First-principles data

r2SCAN shifted to the HSE06 gap predicts that TlCuF3 (space group I4/mcm) has a refractive index at 589 nm (E ⊥ c) of 1.91 and an index of refraction along c at a wavelength of 589 nm of 1.98.
r2SCAN shifted to the HSE06 gap predicts that RbK2AuO2 (space group No. 58) has an index of refraction for a-polarized light (589 nm) of 1.91, a nb(589 nm) of 1.93 and an index of refraction along c at a wavelength of 589 nm of 1.82.
r2SCAN shifted to the HSE06 gap predicts that RbLiZrF6 (space group No. 163) has a refractive index at 589 nm (E ⊥ c) of 1.42 and an index of refraction along c at a wavelength of 589 nm of 1.41.
r2SCAN shifted to the HSE06 gap gives SrGe2O3S2 (space group No. 14) a nb(589 nm) of 1.94, a RI at 589 nm (7° from the c axis) of 1.94 and a refractive index nearly perpendicular to (100) at a wavelength of 589 nm of 2.12.
r2SCAN shifted to the HSE06 gap predicts that Fr4CuSi2O7 (space group No. 2) has a principal refractive index at 589 nm (39° from b) of 1.66, a refractive index n at 21° from [100] (λ = 589 nm) of 1.68 and a RI at 589 nm (19° from the c axis) of 1.74.
r2SCAN shifted to the HSE06 gap predicts that KTa(AsO4)2 (space group No. 12) has a nb(589 nm) of 1.75, a refractive index n at 589 nm for polarisation normal to (100) of 1.76 and an index of refraction along c at a wavelength of 589 nm of 1.79.
r2SCAN+rVV10 shifted to the HSE06 gap predicts that C4H7I2NS2 (space group No. 9) has a refractive index n at 63° from [100] (λ = 589 nm) of 1.93, a nb(589 nm) of 2.28 and a RI at 589 nm (27° from the c axis) of 2.50.
r2SCAN shifted to the HSE06 gap gives RbNa2GeF8 (space group No. 10) a RI at 589 nm (3° from the c axis) of 1.35, a nb(589 nm) of 1.35 and a refractive index nearly perpendicular to (100) at a wavelength of 589 nm of 1.50.
r2SCAN shifted to the HSE06 gap predicts that Na4PbF6 (space group No. 63) has an index of refraction for a-polarized light (589 nm) of 1.57, a nb(589 nm) of 1.54 and an index of refraction along c at a wavelength of 589 nm of 1.54.
r2SCAN shifted to the HSE06 gap predicts that RbAsClF3 (space group No. 2) has a refractive index n at 49° from [100] (λ = 589 nm) of 1.56, a refractive index n at 41° from [100] (λ = 589 nm) of 1.70 and a principal refractive index at 589 nm (28° from b) of 1.71.
r2SCAN shifted to the HSE06 gap predicts that Ca2LuBiO6 (space group P21/c) has a n(589 nm) nearly ⊥ ab of 2.06, a refractive index n at 6° from [100] (λ = 589 nm) of 2.08 and a nb(589 nm) of 2.08.
r2SCAN shifted to the HSE06 gap gives CsBiCr2O8 (space group No. 12) a refractive index n at 44° from [100] (λ = 589 nm) of 2.10, a RI at 589 nm (37° from the c axis) of 2.14 and a nb(589 nm) of 2.23.
r2SCAN+rVV10 shifted to the HSE06 gap predicts that Cs3FeS3 (space group No. 64) has an index of refraction for a-polarized light (589 nm) of 2.21, a nb(589 nm) of 2.08 and an index of refraction along c at a wavelength of 589 nm of 2.13.
r2SCAN+rVV10 shifted to the HSE06 gap gives NaTlCaCl4 (space group No. 74) an index of refraction for a-polarized light (589 nm) of 1.79, a nb(589 nm) of 1.77 and an index of refraction along c at a wavelength of 589 nm of 1.78.
r2SCAN shifted to the HSE06 gap gives Nd2GdAuO6 (space group No. 2) a refractive index n at 37° from [100] (λ = 589 nm) of 2.02, a RI at 589 nm (30° from the c axis) of 2.22 and a principal refractive index at 589 nm (21° from b) of 2.29.
r2SCAN+rVV10 shifted to the HSE06 gap gives RaPdCl5 (space group No. 71) an index of refraction for a-polarized light (589 nm) of 0.60, a nb(589 nm) of 2.28 and an index of refraction along c at a wavelength of 589 nm of 2.16.